Calculated properties

RbKC2 (space group Pnma) by r2SCAN shifted to the HSE06 gap => refractive index extrapolated to infinite wavelength 1.65, electronic contribution to the dielectric constant 2.72, RI at 589 nm 1.68, birefringence Δn at long wavelengths 0.170, birefringence at 589 nm 0.190, Abbe value 29